- silver cadmium aluminum sulfide AgCd2AlS4 (space group #121), V_Al center: r2SCAN with HSE06 band edges (remark: further charges may be stable) ZPL (e⁻ capture at q = 0) 1.25 eV, lattice reorganization energy λ (e⁻ capture, initial q = 0) 0.21 eV, mean energy of the phonons coupled to electron capture by a center of charge 0 26 meV, S (Huang–Rhys, lower bound) for e⁻ capture at q = 0 8.1, classical CC-diagram barrier to nonradiative electron trapping by a defect of charge 0 1.26 eV, photoluminescence peak energy for radiative recombination of a conduction-band electron with the defect in charge state 0 1.04 eV
- Hg2Zn3S4Te (space group R3m): HSE06 calculated band gap E_g 0.00 eV
- Pt-Rh-Al compound Pt3Rh3Al2 (space group #47): r2SCAN+rVV10 (remark: doubtful: it includes the strain energy of another functional's geometry) E_form -0.61 eV per atom
- vanadium nickel arsenide VNi12As3 (space group #123): r2SCAN net spin moment 0.21 μ_B/atom
- chromium titanium telluride Cr2TiTe4 (space group #12): r2SCAN+rVV10 site magnetic moment (max.) 3.38 μ_B, magnetization 0.53 T, modulus of the electron spin polarization P(E_F) 100 %, ferromagnetic stabilization energy relative to the lowest competing magnetic order 31 meV per magnetic atom
- scandium gallium oxide Sc3GaO6 (space group #148): HSE06 E_form -3.28 eV per atom
- Ta-Nb-Mo compound Ta2NbMo5 (space group #139): r2SCAN PDOS(E_F) of tantalum 5d orbitals per eV per atom of Ta 0.33, PDOS(E_F) of niobium 4d orbitals per eV per atom of Nb 0.31, PDOS(E_F) of molybdenum 4d orbitals per eV per atom of Mo 0.46
- Y2PtGa3 (space group Fmmm): r2SCAN N(E_F) including spin-orbit coupling 0.38 per eV per atom
- Cd4 Hg1 S4 Se1 (space group #44): HSE06 calculated smallest valence-to-conduction band gap at the same k-point 1.389 eV
- thulium ruthenium germanide Tm3Ru4Ge13 (space group #223), Ru-99 Moessbauer spectrometry: r2SCAN Ru IS vs. Ru metal -0.34 mm/s, Mössbauer quadrupole coupling of ruthenium 0.15 mm/s, electric field gradient V_zz at Ru 1.94 ×10²¹ V/m², η of the EFG at Ru 0.00
- B2 S6 Sr3 (space group #12): r2SCAN shifted to the HSE06 gap direct absorption onset at α = 1 μm⁻¹ 3.28 eV, calculated onset–gap separation (E_onset − E_gap) 0.27 eV, direct absorption onset at α = 10 μm⁻¹ 4.04 eV, absorption coefficient at 589 nm from direct transitions 0.00 per μm, ideal solar cell efficiency for a 0.5 μm thick absorber with direct absorption only 2.0 %
- Bi1 P1 S4 (space group #73), Bi_i center, defect formation energy minimized over growth conditions: r2SCAN+rVV10 with HSE06 band edges (remark: further charges may be stable; From another starting structure this defect rearranged the whole cell, so a lower form exists, its energies are upper limits, and its levels may be wrong) formation energy for E_F in the middle of the band gap 0.05 eV